compound, space group, functional, work of adhesion to Mg(0001) by r2SCAN+rVV10 [J/m²], wetting ratio with Mg(0001) by r2SCAN+rVV10
MgZr3N, P3m1, r²SCAN+rVV10, 2.79, 1.97